DFT results

Task: estimate the r2SCAN meta-GGA result for LaCuMnSe3 (P2_1/m).
Answer: V/N 22.8 Å³ per atom

Q: What does r2SCAN meta-GGA give for Sc4ZrRh5 (P4/mmm)?
A: The density of states at the Fermi level is 0.51 per eV per atom.

Task: estimate the r2SCAN meta-GGA result for a neutral vacancy on the Si sublattice (V_Si) in silicon pyrophosphate (P6_3/m) (Si-rich).
Answer: E_f (unrelaxed) 17.96 eV and change in net magnetic moment 4 μB

Task: estimate the HSE06 hybrid DFT result for Eu(IO3)2 (C2/c).
Answer: calculated lowest direct bandgap 0.95 eV

Task: estimate the r2SCAN+rVV10 result for La8PtP3Te4 (R-3m).
Answer: incompressibility 66 GPa

Q: What does r2SCAN meta-GGA give for Sr4AlNbO8 (P2_1/c)?
A: The frequency of the highest polar LO mode is 815 1/cm.

Task: estimate the Boltzmann equation in PET-OMat, on a structure that the potential relaxed and DFT didn't result for Mg3V2F10 (C2/m) (temperature: 300).
Answer: off-diagonal share of the lattice thermal conductivity at 300 K in an MLIP-based BTE calculation 6.73 %, relative weight of the four-phonon channel in the scattering of phonons that carry heat, from MLIP-based Boltzmann transport at 300 K 8.3 %, phonon mean free path at which the normalized cumulative κ_L reaches 0.5 (BTE with an MLFF, T = 300 K) 15.5 nm, lattice thermal conductivity along the a axis at 300 K from the Boltzmann transport equation with a machine learning interatomic potential 6.04 W/mK, κ_lat along the b axis at 300 K from the phonon Boltzmann equation with a machine-learned potential 14.76 W/mK and c-axis phonon thermal conductivity κ_ph at T = 300 K (Boltzmann transport equation, MLFF) 6.44 W/mK

Task: estimate the r2SCAN meta-GGA result for titanium diantimonide (Pnma).
Answer: density of states at the Fermi level 0.22 per eV per atom